According to r2SCAN, cubic MnAgAuAl (space group F-43m) has a formation energy of -0.24 eV/atom.

According to TM, Rb2ZrF4Cl2 (space group C2/m) has a formation energy of -3.02 eV/atom.

At the r2SCAN level, monoclinic NaZn3F7 (space group C2/c) shows a formation energy of -2.61 eV/atom.

At the r2SCAN level, Mg12Pd6Ga (space group R-3) shows a formation energy of -0.45 eV/atom.

According to r2SCAN+rVV10, cubic perovskite RbMnF3 has a formation energy of -3.04 eV/atom.

According to r2SCAN, rhombohedral Sr4Zn2In (space group R-3m) has a formation energy of -0.23 eV/atom.

According to r2SCAN, orthorhombic ZrNbAs (space group Pmmn) has a formation energy of -0.93 eV/atom.

According to BEEF-vdW, ScAuLiAl (space group F-43m) has a formation energy of -0.58 eV/atom.

At the r2SCAN level, monoclinic K2BiO3 (space group C2/m) shows a formation energy of -1.41 eV/atom.

According to r2SCAN, monoclinic AcBeBrF4 (space group C2/m) has a formation energy of -3.65 eV/atom.

According to WC, rhombohedral BeZn6Te7 (space group R3) (remark: doubtful: it includes the strain energy of another functional's geometry) has a formation energy of -0.38 eV/atom.

According to r2SCAN, tetragonal Cs12Ag2S5 (space group I4/mmm) has a formation energy of -0.93 eV/atom.

According to PET-OMat-S (machine-learned potential), trigonal LaErCu2Si2 (space group P-3m1) has a formation energy of -0.65 eV/atom.

At the r2SCAN level, monoclinic TiNb6Mn2 (space group C2/m) shows a formation energy of 0.04 eV/atom.

At the r2SCAN level, NbPt2 (space group Immm) shows a formation energy of -0.77 eV/atom.

According to r2SCAN, tetragonal Ba2La2Cu2Ti2O11 (space group P4/mmm) has a formation energy of -2.95 eV/atom.

According to PBEsol, rhombohedral BaMgTe2 (space group R3m) has a formation energy of -1.24 eV/atom.

According to r2SCAN+rVV10, Zr2TiS6 (space group C2/m) has a formation energy of -1.68 eV/atom.

At the r2SCAN level, tetragonal La2MgIn5 (space group I4/mmm) shows a formation energy of -0.55 eV/atom.

At the PBEsol level, monoclinic TiTaCo2Al2Ni2 (space group Cm) shows a formation energy of -0.34 eV/atom.

At the r2SCAN level, trigonal In2ZrN2 (space group P-3m1) shows a formation energy of -0.67 eV/atom.

According to rVV10, rhombohedral ScBi2S4 (space group R-3m) has a formation energy of -0.89 eV/atom.

According to r2SCAN, Ti2VSn (space group P4/mmm) has a formation energy of -0.25 eV/atom.

At the r2SCAN+rVV10 level, Ag4TeCl2 (space group Cc) shows a formation energy of -0.40 eV/atom.

According to r2SCAN, Na2MgRhF8 (space group Cmmm) has a formation energy of -2.67 eV/atom.

At the r2SCAN level, Cu3Mg2F8 (space group P2/m) shows a formation energy of -2.46 eV/atom.

According to r2SCAN, Ra2CeIrO6 (space group Fm-3m) has a formation energy of -2.61 eV/atom.

According to rev-vdW-DF2, orthorhombic PtAsO2F6 (space group Cmmm) (remark: doubtful: it includes the strain energy of another functional's geometry) has a formation energy of -1.08 eV/atom.

At the HSE06 level, rhombohedral Y2OSeF2 (space group R-3m) shows a formation energy of -3.58 eV/atom.

At the PBEsol level, monoclinic HgPbSn2S3Se (space group Pm) shows a formation energy of -0.37 eV/atom.

According to optB86b-vdW, tetragonal Ni5Sn2 (space group P4/mmm) has a formation energy of -0.12 eV/atom.

At the r2SCAN level, cubic MgAu2In (space group Fm-3m) shows a formation energy of -0.41 eV/atom.